{"formula": "Ta₃W₃Au₂", "sg": "R32", "case": "1 + 1 superlattice", "xc": "EAM (force field)", "shear modulus (VRH average) [GPa]": 84.37, "Hill-averaged Young's modulus [GPa]": 227.3, "highest Gamma-point phonon wavenumber of the calculated cell [cm⁻¹]": 233.4, "ν_H": 0.347, "longitudinal sound speed in the polycrystalline material [km/s]": 4.557, "transverse sound velocity v_t of the polycrystalline aggregate [km/s]": 2.206}
{"formula": "Ca₂AuP", "sg": "Fm3̄m", "xc": "PET-OMAD-S (machine-learned potential)", "shear modulus (VRH average) [GPa]": 32.11, "Hill-averaged Young's modulus [GPa]": 81.31, "C11 [GPa]": 124.5, "C12 [GPa]": 24.60, "C44 [GPa]": 23.71, "ν_H": 0.266}
{"formula": "Pb2SnZnTe4", "sg": "Pm", "xc": "PET-OMat-S (machine-learned potential)", "shear modulus (VRH average) [GPa]": 4.57, "Hill-averaged Young's modulus [GPa]": 12.36, "ν_H": 0.353, "longitudinal sound speed in the polycrystalline material [km/s]": 1.857, "transverse sound velocity v_t of the polycrystalline aggregate [km/s]": 0.885, "Debye temperature from elastic constants [K]": 87.03}
{"formula": "Nb2WCo4Cu", "sg": "Pmmm", "xc": "PET-OMat-S (machine-learned potential)", "shear modulus (VRH average) [GPa]": 86.88, "Hill-averaged Young's modulus [GPa]": 228.6, "ν_H": 0.316, "longitudinal sound speed in the polycrystalline material [km/s]": 5.521, "transverse sound velocity v_t of the polycrystalline aggregate [km/s]": 2.866, "Debye temperature from elastic constants [K]": 404.8}
{"formula": "ScZrCu4Ga2", "sg": "P-6m2", "xc": "MACE-MPA-0 (machine-learned potential)", "shear modulus (VRH average) [GPa]": 54.25, "Hill-averaged Young's modulus [GPa]": 141.1, "C11 [GPa]": 194.4, "C12 [GPa]": 101.0, "C13 [GPa]": 66.63, "C33 [GPa]": 203.3}
{"formula": "Na₂HfF₆", "sg": "Immm", "xc": "SevenNet-l3i5 (machine-learned potential)", "shear modulus (VRH average) [GPa]": 26.86, "Hill-averaged Young's modulus [GPa]": 68.05, "ν_H": 0.267, "longitudinal sound speed in the polycrystalline material [km/s]": 4.161, "transverse sound velocity v_t of the polycrystalline aggregate [km/s]": 2.346, "Debye temperature from elastic constants [K]": 332.2}
{"formula": "K2NaAg3C6", "sg": "C2/m", "xc": "MACE-MPA-0 (machine-learned potential)", "shear modulus (VRH average) [GPa]": 17.99, "Hill-averaged Young's modulus [GPa]": 46.16, "ν_H": 0.283, "longitudinal sound speed in the polycrystalline material [km/s]": 4.502, "transverse sound velocity v_t of the polycrystalline aggregate [km/s]": 2.478, "Debye temperature from elastic constants [K]": 287.2}
{"formula": "Ba₂CuZn₇", "sg": "P4̄m2", "xc": "PET-MAD-S 1.6 (machine-learned potential)", "remark": "doubtful: it relaxed to a cell whose proportions differ from the given one's by over 8%", "shear modulus (VRH average) [GPa]": 18.62, "Hill-averaged Young's modulus [GPa]": 49.11, "C11 [GPa]": 87.83, "C12 [GPa]": 14.62, "C13 [GPa]": 36.66, "C33 [GPa]": 56.04}
{"formula": "CePt", "sg": "Pm3̄m", "xc": "PET-OMat-S (machine-learned potential)", "shear modulus (VRH average) [GPa]": 11.22, "Hill-averaged Young's modulus [GPa]": 32.25, "ΔE relative to Cmcm [meV/atom]": 123.7, "ν_H": 0.437, "longitudinal sound speed in the polycrystalline material [km/s]": 2.872, "transverse sound velocity v_t of the polycrystalline aggregate [km/s]": 0.959}
{"formula": "Nb₄ZnSnC₂", "sg": "P6̄m2", "xc": "PET-OMat-S (machine-learned potential)", "shear modulus (VRH average) [GPa]": 82.73, "Hill-averaged Young's modulus [GPa]": 209.2, "C11 [GPa]": 259.4, "C12 [GPa]": 88.70, "C13 [GPa]": 102.8, "C33 [GPa]": 227.5}
{"formula": "Gd₂AsO₂", "sg": "I4/mmm", "xc": "SevenNet-l3i5 (machine-learned potential)", "shear modulus (VRH average) [GPa]": 25.00, "Hill-averaged Young's modulus [GPa]": 66.50, "C11 [GPa]": 133.8, "C12 [GPa]": 78.81, "C13 [GPa]": 17.42, "C33 [GPa]": 110.8}
{"formula": "Mn₆IrCo", "sg": "P4/mmm", "xc": "MACE-MPA-0 (machine-learned potential)", "shear modulus (VRH average) [GPa]": 103.5, "Hill-averaged Young's modulus [GPa]": 241.4, "C11 [GPa]": 299.2, "C12 [GPa]": -9.31, "C13 [GPa]": 76.51, "C33 [GPa]": 198.2}
{"formula": "AgCdAsS₄", "sg": "I4̄", "xc": "MACE-MPA-0 (machine-learned potential)", "shear modulus (VRH average) [GPa]": 14.18, "Hill-averaged Young's modulus [GPa]": 35.64, "C11 [GPa]": 42.25, "C12 [GPa]": 20.40, "C13 [GPa]": 16.92, "C33 [GPa]": 30.70}
{"formula": "Ti₂W₁₀AlCu₃", "sg": "Fmm2", "xc": "SevenNet-0 (machine-learned potential)", "shear modulus (VRH average) [GPa]": 93.50, "Hill-averaged Young's modulus [GPa]": 252.2, "highest Gamma-point phonon wavenumber of the calculated cell [cm⁻¹]": 342.9, "formation energy referenced to the P4̄m2 phases of TiW₅Al₂ and TiW₅Cu₂ [meV/atom]": -29.70, "ν_H": 0.349, "longitudinal sound speed in the polycrystalline material [km/s]": 5.217}
{"formula": "NbMo3Ir6Co6", "sg": "Imm2", "xc": "PET-OMat-S (machine-learned potential)", "shear modulus (VRH average) [GPa]": 141.3, "Hill-averaged Young's modulus [GPa]": 360.3, "highest Gamma-point phonon wavenumber of the calculated cell [cm⁻¹]": 276.7, "formation energy referenced to the P6̄m2 phases of Mo₂Ir₃Co₃ and Nb₂Ir₃Co₃ [meV/atom]": -1.796, "ν_H": 0.275, "longitudinal sound speed in the polycrystalline material [km/s]": 5.593}
{"formula": "Ti₂Ag₂InGa", "sg": "P6̄m2", "xc": "PET-OMAD-S (machine-learned potential)", "shear modulus (VRH average) [GPa]": 44.85, "Hill-averaged Young's modulus [GPa]": 118.2, "C11 [GPa]": 193.2, "C12 [GPa]": 100.0, "C13 [GPa]": 60.54, "C33 [GPa]": 156.7}
{"formula": "RuPd₂Ni₃GeSi₂", "sg": "Amm2", "xc": "PET-OMat-S (machine-learned potential)", "shear modulus (VRH average) [GPa]": 64.58, "Hill-averaged Young's modulus [GPa]": 174.1, "highest Gamma-point phonon wavenumber of the calculated cell [cm⁻¹]": 374.0, "formation energy referenced to the P6̄2m phases of Pd₃Ni₃GeSi₂ and Ru₃Ni₃GeSi₂ [meV/atom]": 12.99, "ν_H": 0.348, "longitudinal sound speed in the polycrystalline material [km/s]": 5.592}
{"formula": "Al₂Si₂SO₅", "sg": "Cm", "xc": "SevenNet-0 (machine-learned potential)", "shear modulus (VRH average) [GPa]": 47.43, "Hill-averaged Young's modulus [GPa]": 122.6, "highest Gamma-point phonon wavenumber of the calculated cell [cm⁻¹]": 774.3, "formation energy referenced to the P3̄1m phases of AlSiO₃ and AlSiS₃ [meV/atom]": 77.26, "ν_H": 0.292, "longitudinal sound speed in the polycrystalline material [km/s]": 7.312}
{"formula": "Rh₅Mn", "sg": "P3̄m1", "xc": "SevenNet-l3i5 (machine-learned potential)", "shear modulus (VRH average) [GPa]": 85.91, "Hill-averaged Young's modulus [GPa]": 222.7, "C11 [GPa]": 307.2, "C12 [GPa]": 109.7, "C13 [GPa]": 108.1, "C33 [GPa]": 378.0}
{"formula": "Tl2PbBr2I2", "sg": "C2/m", "xc": "PET-MAD-S 1.6 (machine-learned potential)", "shear modulus (VRH average) [GPa]": 5.25, "Hill-averaged Young's modulus [GPa]": 14.15, "highest Gamma-point phonon wavenumber of the calculated cell [cm⁻¹]": 121.7, "ν_H": 0.346, "longitudinal sound speed in the polycrystalline material [km/s]": 1.899, "transverse sound velocity v_t of the polycrystalline aggregate [km/s]": 0.921}
{"formula": "Rb2K2Zn2SiGe", "sg": "Amm2", "xc": "vdW-DF2", "shear modulus (VRH average) [GPa]": 6.50, "Hill-averaged Young's modulus [GPa]": 16.94, "highest Gamma-point phonon wavenumber of the calculated cell [cm⁻¹]": 281.6, "ν_H": 0.302, "longitudinal sound speed in the polycrystalline material [km/s]": 2.853, "transverse sound velocity v_t of the polycrystalline aggregate [km/s]": 1.518}
{"formula": "HfIr₆Sn", "sg": "Cmmm", "case": "Cmmm order", "xc": "PET-MAD-S 1.6 (machine-learned potential)", "shear modulus (VRH average) [GPa]": 146.4, "Hill-averaged Young's modulus [GPa]": 368.4, "highest Gamma-point phonon wavenumber of the calculated cell [cm⁻¹]": 200.8, "ΔE vs. P4/mmm order [meV/atom]": 6.073, "ν_H": 0.258, "longitudinal sound speed in the polycrystalline material [km/s]": 4.791}
{"formula": "ordered Al₀.₂₅In₀.₇₅O", "sg": "Amm2", "xc": "HISS", "shear modulus (VRH average) [GPa]": 35.86, "Hill-averaged Young's modulus [GPa]": 97.08, "highest Gamma-point phonon wavenumber of the calculated cell [cm⁻¹]": 683.5, "formation energy referenced to the I4/mmm phases of InO and AlO [meV/atom]": -16.11, "ν_H": 0.354, "longitudinal sound speed in the polycrystalline material [km/s]": 5.362}